First-principles data

DFT (r2SCAN) run on ZnBe4Te5 (Cmc21) finished: bulk modulus B = 57 GPa
r²SCAN+U run on Na-ordered gamma-NaCo2O4 finished: calculated Eg = 1.32 eV